Calculated properties

formula  symmetry  method  remark  total magnetic moment per formula unit [μB]
GdNi  Pm-3m  r2SCAN  the magnetic order is undecided  0.00
Ca2Eu2P2O  I4/mmm  r2SCAN  -  14.0
intermetallic La₅Sn₂Bi  No. 140  r2SCAN  -  3.8
ThHfO4  C2/c  r2SCAN  -  0.00
TlMoO4  I41/a  HSEsol  -  0.00
TlAgOF₂  No. 63  r2SCAN  -  0.00
Mn4FeCo3  Immm  r2SCAN  -  0.00
FeRuO4  P21/c  r2SCAN  -  0.00